With r²SCAN, we obtain for La5GaSn2 in I4/mcm an unscreened plasma frequency of 1.66 eV, a Fermi-surface rms average of vF of 2.11 ×10⁵ m/s, a ρ0λ product of 43.8 ×10⁻¹⁶ Ω m², a minimum unscreened plasma frequency of 1.39 eV, a Drude plasma energy (maximum over directions) of 2.09 eV and a ρλ product along the best axis of 32.0 ×10⁻¹⁶ Ω m².
With r²SCAN, we obtain for Ba3Au2In in P4/mmm an unscreened plasma frequency of 3.91 eV, a Fermi-surface rms average of vF of 5.20 ×10⁵ m/s, a ρ0λ product of 18.4 ×10⁻¹⁶ Ω m², a minimum unscreened plasma frequency of 3.36 eV, a Drude plasma energy (maximum over directions) of 4.16 eV and a ρλ product along the best axis of 15.3 ×10⁻¹⁶ Ω m².